DFT results

compound; symmetry; functional; result
Tl3GeTe3; No. 2; r²SCAN+rVV10; unit cell volume (28 atoms) 945.0 Å³
HgI2; No. 12; r²SCAN+D4; "cell volume V 248.6 Å³; number of atoms in the cell 6"
HfZr2TiSi4O16; P-4m2; MACE-MPA-0+D3(BJ) (machine-learned potential); "volume of the conventional unit cell 258.4 Å³; number of formula units Z 1; volume per atom 10.77 Å³"
GeO2; No. 33; AM05; "unit cell volume 185.6 Å³; number of formula units Z 4; volume per atom 15.47 Å³"